DFT results

Compound & Space group & Theory & Result \\
\hline
Pd2Au8Ag & C2/m & EAM (force field) & cell volume 363.1 Å³; number of atoms in the cell 22; volume per atom 16.51 Å³ \\
dipotassium hexachlorotungstate & Fm-3m & DFT (PBE) & volume of the unit cell 996.9 Å³; number of formula units Z 4; volume per atom 27.69 Å³ \\
ZnNa₂GeSe₄ & Pc & DFT (r2SCAN) & cell volume V 424.5 Å³; number of atoms in the cell 16 \\
MgZn₅O₆ (magnesium zinc oxide) & P3m1 & DFT (PBE) & volume of the conventional unit cell (Z = 1) 148.4 Å³ \\
CaBiI & P4/nmm & r2SCAN+rVV10 & unit cell volume (Z = 2) 194.0 Å³ \\
IO3 & R-3 & r2SCAN+rVV10 & conventional cell volume (hexagonal axes, 24 atoms) 298.1 Å³ \\
antifluorite dimagnesium germanide & Fm-3m & DFT (PBEsol) & volume of the unit cell (12 atoms) 258.2 Å³; volume per atom 21.52 Å³ \\
delafossite copper aluminum dioxide & R-3m & DFT (PBEsol) & unit-cell volume (hexagonal axes, Z = 3) 118.9 Å³ \\
lithium strontium orthosilicate & I-42m & DFT (PBEsol) & unit-cell volume (16 atoms) 177.0 Å³ \\
zinc tungsten oxide & C2/c & rev-vdW-DF2 & unit cell volume 296.4 Å³; number of atoms in the cell 24 \\
Ti₅Nb₄Al intermetallic & P4/mmm & PET-OMAD-S (machine-learned potential) & cell volume (10 atoms) 166.7 Å³; volume per atom 16.67 Å³ \\
CsScCdF₆ (cesium scandium cadmium fluoride) & P312 & DFT (PBEsol) & volume of the unit cell (Z = 1) 181.5 Å³ \\